According to r2SCAN meta-GGA, Ca₃Ni₆PtC₂ (space group R3̄m) has an elastic constant (C11) of 206 GPa, an elastic constant (C12) of 106 GPa, an elastic constant (C13) of 66.9 GPa, an elastic constant (C33) of 257 GPa, an elastic constant (C44) of 49.2 GPa and an elastic constant (C14) of 6.2 GPa.

At the r2SCAN meta-GGA level, Ru₆Ag₅Zn₂Al₂Ge₃ (space group P4/mmm) shows a bulk modulus of 160 GPa.

According to r2SCAN meta-GGA, Rb2B12H12 (space group Fm-3) has a distance to the next valence band of 0.00 eV.

At the DFT (PBEsol) level, Hf₂Ir (100) (space group I4/mmm) (slab thickness = 4.9 Å) shows a surface energy of 2.71 J/m².

At the r²SCAN+rVV10 level, C₇H₄N₃OTl (space group P1̄) shows a formation energy of 0.07 eV per atom.

According to r²SCAN+rVV10, CuZn(110) deposited on W₂C(111) (ζ-Fe2N type) has a work of separation of 2.94 J/m², a work of adhesion (at most twice the metal's surface energy) of 2.94 J/m², a contact angle of 35 degrees and a spacing of 1.55 Å.

At the r²SCAN+rVV10 with HSE06 band edges level, a missing Cu atom (VCu) in Cu₃Ga₃Te₄Se₂ (space group C2) (growth environment most conducive to this defect, lattice site 4c (0.04, 0, 0.29)) shows a formation energy with Fermi level in mid gap of -0.28 eV.

According to r²SCAN-L, Sc₂NbZn (space group P4/mmm) (remark: doubtful: the average over energy may be far from the value at the Fermi level itself, and can even change the other way) has a density of states within about 0.4 eV of the Fermi level of 0.902 states/eV per atom.